{"formula": "Sc2CoCuSn2 (10-13) surface", "sg": "P3m1", "case": "non-spin-polarized", "xc": "PBEsol", "surface formation energy [J/m^2]": 1.32}
{"formula": "Cs2Li3I5 (0 0 1) surface", "sg": "C2/m", "case": "top layer a half-occupied layer of Li, then I", "xc": "r²SCAN+rVV10", "surface formation energy [J/m^2]": 0.20}
{"formula": "Au (gold)", "sg": "Fm-3m", "case": "(1 1 1) face, top layer Au, then Au", "experiment": "Au (Fm-3m): mean surface energy = 1.37 J/m²", "xc": "r2SCAN", "surface formation energy [J/m^2]": 0.87}
{"formula": "orthorhombic-I ZrO2", "sg": "Pbca", "case": "(111) surface", "experiment": "ZrO2 (phase not stated): mean surface energy = 0.6 J/m²", "xc": "r2SCAN", "surface formation energy [J/m^2]": 1.49}
{"formula": "Bi3S4Cl", "sg": "C2/m", "case": "(40-1) surface", "xc": "r2SCAN", "surface formation energy [J/m^2]": 0.12}
{"formula": "La3CBi", "sg": "Pnma", "case": "(012) surface", "xc": "r2SCAN", "surface formation energy [J/m^2]": 0.71}
{"formula": "AsPO5", "sg": "P212121", "case": "(001) surface", "xc": "r2SCAN", "surface formation energy [J/m^2]": 0.82}
{"formula": "SrMg4Ga (1 0 0) surface", "sg": "Cmcm", "case": "top layer SrMg4Ga, then SrMg4Ga", "xc": "r2SCAN", "surface formation energy [J/m^2]": 0.78}
{"formula": "AuRhS2 (01-12) surface", "sg": "R-3m", "xc": "r²SCAN+rVV10", "surface formation energy [J/m^2]": 0.82}
{"formula": "Ta6Cr5Mn (0 0 1) surface", "sg": "Immm", "case": "film thickness 13.0 Å", "xc": "rMS-RPBEl", "remark": "doubtful: it includes the strain energy of another functional's geometry", "surface formation energy [J/m^2]": 3.01}
{"formula": "MnHfO3", "sg": "R-3", "case": "(10-17) surface, ending in O over Mn, O and HfO", "xc": "r²SCAN+U", "surface formation energy [J/m^2]": 0.94}
{"formula": "Fe2CoNi (1 1 -2) surface", "sg": "P2/m", "xc": "r2SCAN", "surface formation energy [J/m^2]": 2.30}